Calculated properties

tetragonal tungsten (I4/mmm) | PET-OMat-S (machine-learned potential) | cell volume (2 atoms): 33.08 Å³